Calculated properties

formula  space group  system  functional  remark  result  experiment
NaCuSnS3  P21/m  -  r2SCAN  -  DOS effective mass md* of the conduction band 1.1 m_0; effective DOS Nc (T = 300 K) 3e+19 per cm³; CB1–CB2 separation 0.13 eV; hole effective mass mp* 1.2 m_0; hole density-of-states effective mass 5.6 m_0; NV (300 K) 3.3e+20 per cm³  -
I4/mmm Ba4Sb2O(001) on Cmc21 Ge2ON2(110)  -  -  r2SCAN+rVV10  -  interfacial work of separation 2.39 J m⁻²; shortest nearest-neighbour distance across the interface 2.56 Å; interface dipole potential -0.885 eV  -
stoiberite (Cu5V2O10)  -  -  r2SCAN+U  -  shear modulus 38 GPa; elastic modulus 91 GPa  -
TiGe  P63/mmc  -  r2SCAN  -  density ρ 4.676 g/cm^3; average nearest-neighbor distance 2.520 Å; unit-cell parameter a 4.428 Å; unit cell dimension c 5.040 Å; ⟨d⟩ from the Ti site to its 4 NNs 2.538 Å  TiGe (orthorhombic, Pmm2): density = 5.86 g/cm³
Mg2Rh3Ge2  R-3m  -  PBEsol  -  lowest optical phonon frequency at Γ (imaginary shown as negative) 103.0 cm-1  -
Y3RhGa3Sn2  -  slab cut parallel to the (10-10) plane, roughly 12 angstroms thick, using the ordered phase's crystallographic axes, outermost tin atoms replaced by silicon  PBEsol  -  vacuum work function 3.20 eV  -
ScTiN2  R-3m  -  r2SCAN+DMFT at 600 K  -  relative DMFT spectral weight of the magnetic ions at the poorer gap edge (taken as 0 for no gap or a gap set by a wide band) 0.00 %  -
Zr3Mn8Al  P3m1  -  r2SCAN  -  density of states at the Fermi level 0.66 per eV per atom  -
Ca2Ni4RhGe3  P-4m2  -  r2SCAN  metallic, and in good metals electrons carry most of the heat  K/μ 3.02; longitudinal wave speed cL 5.00 km s⁻¹; shear wave velocity 2.40 km s⁻¹; Debye sound velocity vD 2.70 km s⁻¹; TD 319 K; minimum phonon thermal conductivity 0.86 W m⁻¹ K⁻¹  -
NaNi2Ga  P6_3/mmc  -  r2SCAN  -  volume per atom 18.3 Å^3/atom  -
GaAl(BO3)2  R-3  at T = 600 K  r2SCAN  -  κL,a 10 W m⁻¹ K⁻¹; κL along b 10 W m⁻¹ K⁻¹; LTC along the c-axis 9.0 W m⁻¹ K⁻¹  -
NiCuSb4  P2_1/c  -  r2SCAN  -  reflectivity at 450 nm 68 %; reflectivity at 550 nm 68 %; reflectivity at 633 nm 68 %; reflectivity at 650 nm 68 %  -
manganese metasilicate (MnSiO3)  R-3  biaxial ε∥ = -0.8%, (0001) plane  rigid-ion Morse (force field)  -  lowest optical phonon frequency at Γ (imaginary shown as negative) 167.6 cm-1  -
CeVI6  P-31m  -  r2SCAN+U+rVV10  -  abs(CQ) for I 337 MHz; highest-frequency I NQR line 92.9 MHz  -
SiAsS3  C2/m  -  HSE06  -  absorption edge at α = 10 μm⁻¹ 2.833 eV; R at 589 nm 27.84 %; n(589 nm) 3.235; k (589 nm) 0.000; n(193 nm) 1.702; k (193 nm) 1.284  -
Sr3Mg2Cu2Sb4  P-3m1  -  r2SCAN and r2SCAN+rVV10  -  high-frequency dielectric constant 10.7; ionic dielectric constant 5.11; RI 3.26; birefringence 0.337; reflectance in the transparent region below the gap 0.282; αel 55.0 Å³ per formula unit  -
Ba2CoTeO6  Fm-3m  -  r2SCAN+U  -  largest sphere-integrated spin magnetic moment 2.63 Bohr magnetons  -
Y3CrB7  Cmcm  -  r2SCAN  -  Vzz(Cr) 1.62 ×10²¹ V/m²; Cr quadrupolar asymmetry parameter ηQ 0.26; abs(CQ) for Cr 5.89 MHz; highest-frequency Cr NQR line 2.98 MHz  -
TaNbSe  P4/nmm  -  r2SCAN+rVV10  -  plasma frequency 3.06 eV; Fermi velocity vF (rms) 3.44 ×10⁵ m/s; ρλ 20.5 ×10⁻¹⁶ Ω m²; ħω_p,min 2.37 eV; Drude plasma energy (maximum over directions) 3.35 eV; ρ × λ (best axis) 17.7 ×10⁻¹⁶ Ω m²  -
Ta2WO8  Cm  +1.5% biaxial strain in the (001) plane  PBEsol  -  unit-cell parameter a 20.94 Å; lattice parameter b 3.853 Å; unit cell dimension c 3.858 Å; density ρ 7.189 g/cm^3; average nearest-neighbor distance 1.913 Å; perpendicular strain ε⊥ along the (001) normal -0.447 %  -
SmBi2O4Cl  P4/mmm  -  r2SCAN+SOC  -  undoped thermopower at 900 K with ∇T along a -608 μV/K; intrinsic c-axis thermopower at 900 K -543 μV/K  -
Na3B6O10Cl  P2_12_12_1  -  r2SCAN  -  distance to the convex hull 0.0 meV atom⁻¹; atomization energy per atom 6.01 eV atom⁻¹; density ρ 2.32 g/cm^3  -
Rh2O3(II)-type alumina  -  substitutional P on the Al site, substitution level 1/16  HSE06  -  unit-cell parameter a 7.038 Å; lattice parameter b 4.792 Å; unit cell dimension c 5.006 Å; mean dopant–neighbour distance over the 6 closest atoms 2.108 Å; atomic volume change ΔΩ/Ω0 1.999 %  -
Mn3Se2S4  Pbca  -  HSE06  -  computed minimum direct band gap 1.97 eV  -